LaNiZn4 [P-6m2] / DFT (r2SCAN) / shear modulus: 41.9 GPa / E-modulus: 109 GPa
ZnV<sub>2</sub>C MAX phase / DFT (r2SCAN) / shear modulus: 110 GPa / E-modulus: 273 GPa